Computed values

[GGA-PBEsol] Cl5 Fr2 Nb1 Se1 (I4mm), +3% uniaxial strain along [001]: energy relative to the unstrained cell = 0.915 meV/atom, uniaxial stress, positive in tension = 0.316 GPa
[EAM (force field)] L12 TiAl3, -1.5% biaxial strain in the (001) plane: energy relative to the unstrained cell = 4.342 meV/atom, mean in-plane stress, positive in tension = -2.889 GPa
[r²SCAN+D3(BJ)] chalcopyrite CuBSe2 (I-42d), +1% biaxial strain in the (001) plane: energy relative to the unstrained cell = 1.445 meV/atom, mean in-plane stress, positive in tension = 1.367 GPa
[rigid-ion Morse (force field)] ordered Sn0.75Ge0.25O2 (Pmmm), -1% biaxial strain in the (010) plane: energy relative to the unstrained cell = 3.658 meV/atom, mean in-plane stress, positive in tension = -5.261 GPa
[Vashishta (force field)] 8H-SiC (P63mc), -1.5% uniaxial strain along [0001]: energy relative to the unstrained cell = 2.357 meV/atom, uniaxial stress, positive in tension = -4.809 GPa
[r2SCAN meta-GGA] Au2 Ba1 P4 (Fddd), -1% biaxial strain in the (010) plane: energy relative to the unstrained cell = 0.855 meV/atom, mean in-plane stress, positive in tension = -0.580 GPa
[HSE06 hybrid DFT] antiperovskite Ti3InN, -1.6% uniaxial strain along [001]: energy relative to the unstrained cell = -5.503 meV/atom, uniaxial stress, positive in tension = 3.782 GPa
[GGA-PBEsol] trigonal Cs3Bi2Br9, +1.5% biaxial strain in the (0001) plane: energy relative to the unstrained cell = 0.995 meV/atom, mean in-plane stress, positive in tension = 0.266 GPa
[r2SCAN meta-GGA] A15 V3Al, +1.5% uniaxial strain along [110], other dimensions held (remark: doubtful): energy relative to the unstrained cell = 2.128 meV/atom, uniaxial stress, positive in tension = 3.175 GPa
[PET-OMat-S (machine-learned potential)] AlN (Fm-3m), +2.4% biaxial strain in the (001) plane, other dimensions held: energy relative to the unstrained cell = 16.05 meV/atom, mean in-plane stress, positive in tension = 12.30 GPa
[GGA-PBEsol] PbO (Imm2), +1.6% biaxial strain in the (001) plane, other dimensions held: energy relative to the unstrained cell = 3.478 meV/atom, mean in-plane stress, positive in tension = 1.845 GPa
[GGA-PBEsol] Ge2 Si7 Sn5 (R3m), -2.4% biaxial strain in the (10-10) plane: energy relative to the unstrained cell = 12.65 meV/atom, mean in-plane stress, positive in tension = -3.358 GPa
[MACE-MPA-0 (machine-learned potential)] Ba3OS2 (P-3m1), +2.4% uniaxial strain along [1-100], other dimensions held: energy relative to the unstrained cell = 3.137 meV/atom, uniaxial stress, positive in tension = 1.370 GPa
[SCAN+rVV10] Cd2 Hg1 Mg2 Se1 Te4 (Cm), -3% biaxial strain in the (010) plane: energy relative to the unstrained cell = 12.91 meV/atom, mean in-plane stress, positive in tension = -1.959 GPa
[r2SCAN meta-GGA] β′-MoO3, -2% biaxial strain in the (001) plane: energy relative to the unstrained cell = 3.409 meV/atom, mean in-plane stress, positive in tension = -2.325 GPa
[r2SCAN meta-GGA] rock-salt YN (Fm-3m), +1.5% uniaxial strain along [001]: energy relative to the unstrained cell = 2.896 meV/atom, uniaxial stress, positive in tension = 4.114 GPa
[DFT-LDA] ordered Cd0.5Zn0.5Te (R3m), +4.5% shear strain between [1-100] and [0001]: energy relative to the unstrained cell = 2.830 meV/atom, shear stress = 0.651 GPa
[r²SCAN+D3(BJ)-ATM] SrCa3O4 (Pm-3m), +1% biaxial strain in the (001) plane: energy relative to the unstrained cell = 2.202 meV/atom, mean in-plane stress, positive in tension = 2.357 GPa
[PET-OMat-S (machine-learned potential)] Fe1 Mo1 Ti6 (I4/mmm), +2.25% uniaxial strain along [001]: energy relative to the unstrained cell = 3.248 meV/atom, uniaxial stress, positive in tension = 2.889 GPa
[OFR2] ordered Sn0.125Ge0.25Si0.625 (Pmm2), -2.4% biaxial strain in the (100) plane: energy relative to the unstrained cell = 16.30 meV/atom, mean in-plane stress, positive in tension = -4.532 GPa
[r²SCAN+rVV10] Ge1 S3 Se3 Zr2 (P3m1), -0.75% biaxial strain in the (10-10) plane: energy relative to the unstrained cell = 0.696 meV/atom, mean in-plane stress, positive in tension = -0.651 GPa
[rigid-ion Morse (force field)] wadsleyite (Mg2SiO4) (Imma), +3.6% biaxial strain in the (001) plane, other dimensions held: energy relative to the unstrained cell = 28.46 meV/atom, mean in-plane stress, positive in tension = 11.42 GPa
[r2SCAN meta-GGA] Cd2 Mg1 S3 (I-4m2), +1% uniaxial strain along [001]: energy relative to the unstrained cell = 0.178 meV/atom, uniaxial stress, positive in tension = 0.279 GPa
[r2SCAN meta-GGA] ZnS (P3m1), -2% biaxial strain in the (11-20) plane: energy relative to the unstrained cell = 7.034 meV/atom, mean in-plane stress, positive in tension = -2.888 GPa
[r²SCAN+D3(BJ)] Al1 C1 Cl4 Cu1 O1 (P-1), +0.5% uniaxial strain along [100]: energy relative to the unstrained cell = 0.023 meV/atom, uniaxial stress, positive in tension = 0.055 GPa
[GGA-PBEsol] As1 Ga2 In2 Sb3 (R-3m), -2.25% uniaxial strain along [0001], other dimensions held: energy relative to the unstrained cell = 3.039 meV/atom, uniaxial stress, positive in tension = -1.849 GPa
[r²SCAN+SOC] K1 La1 Rb1 Te4 Y1 (P2/m), +1.6% biaxial strain in the (001) plane: energy relative to the unstrained cell = 3.393 meV/atom, mean in-plane stress, positive in tension = 0.864 GPa
[GGA-PBEsol] Au1 Sb2 U1 (P4/nmm), +3% biaxial strain in the (001) plane, other dimensions held (remark: doubtful): energy relative to the unstrained cell = 26.02 meV/atom
[PET-OMat-S (machine-learned potential)] In5 La1 Mn1 (P4/mmm), -1% biaxial strain in the (100) plane: energy relative to the unstrained cell = 1.753 meV/atom, mean in-plane stress, positive in tension = -1.125 GPa
[GGA-PBEsol] Bi1 Mg1 O3 (R-3), +2% biaxial strain in the (10-10) plane, other dimensions held: energy relative to the unstrained cell = 9.175 meV/atom, mean in-plane stress, positive in tension = 5.180 GPa
[GFN1-xTB (tight binding)] Ti4AlN3 (P63/mmc), +2% biaxial strain in the (10-10) plane: energy relative to the unstrained cell = 7.834 meV/atom, mean in-plane stress, positive in tension = 5.929 GPa
[PET-MAD-S 1.6 (machine-learned potential)] Ca1 Cl6 Rh1 (R-3), +1.12% shear strain between [0001] and [11-20]: energy relative to the unstrained cell = 0.190 meV/atom, shear stress = 0.212 GPa